DFT results

Task: estimate the r2SCAN+rVV10 result for Cs2HgCdBr6 [P21/c].
Answer: electrons per atom (filled shells, Br 4p) 5.6 and band centre from the valence band top (filled shells, Br 4p) -1.48 eV

Task: estimate the DFT (r2SCAN) result for Ag₃O₄ [P2₁/c, monoclinic].
Answer: elastic constant (C44) 42.9 GPa, elastic constant (C55) 24.6 GPa, elastic constant (C66) 35.2 GPa, elastic constant (C15) -5.5 GPa, elastic constant (C25) -10.4 GPa and elastic constant (C35) -17.4 GPa